1. trigonal Sr3TiSn2O9 [P-3m1, trigonal]: LDA+U conventional cell volume 190.7 Å³, number of formula units Z 1, volume per atom 12.71 Å³